Simulation summary

PET-OMat-S (machine-learned potential) predicts that AuGa5 in P-62m has a formation energy from the elements of -0.01 eV atom⁻¹.
DFT-PBEsol gives ordered Hf₀.₅Zr₀.₅Ni₂ in No. 164 a formation energy from the elements of -0.46 eV atom⁻¹.
r2SCAN+rVV10 predicts that Zn₂Ni₄ScYSr₂ in No. 21 has a formation energy from the elements of -0.15 eV atom⁻¹.
DFT-PBEsol gives NbHf₃C₄ in No. 47 a formation energy from the elements of -0.95 eV atom⁻¹.
r2SCAN+rVV10 gives U₂YRb₃Te₆ in No. 12 a formation energy from the elements of -1.38 eV atom⁻¹.
r2SCAN+rVV10 predicts that C₂₈H₂₈CoN₂O₆ in No. 2 has a formation energy from the elements of -0.22 eV atom⁻¹.
DFT-r2SCAN predicts that ordered MnSn₀.₅Ge₀.₅ in No. 11 has a formation energy from the elements of -0.09 eV atom⁻¹.
r2SCAN+rVV10 predicts that AlAuSe₂ in No. 72 has a formation energy from the elements of -0.64 eV atom⁻¹.
r2SCAN+U+rVV10 gives NiSrTeO₆ in No. 149 a formation energy from the elements of -1.65 eV atom⁻¹.
r2SCAN+U predicts that Co₃Cu₃Te₂O₁₆ in No. 1 has a formation energy from the elements of -0.86 eV atom⁻¹.
r2SCAN+rVV10 gives CrPtTe₄ in No. 10 a formation energy from the elements of -0.40 eV atom⁻¹.
DFT-PBEsol predicts that TiAl3Co4 in Im-3m has a formation energy from the elements of -0.60 eV atom⁻¹.